DFT results

Ga3AsSb2 (Imm2) by MACE-MPA-0 (machine-learned potential) => unit-cell volume (12 atoms) 332.5 Å³
Y2HfTiZn12 (P-6m2) by MACE-MPA-0 (machine-learned potential) => cell volume V 272.5 Å³, number of formula units Z 1, volume per atom 17.03 Å³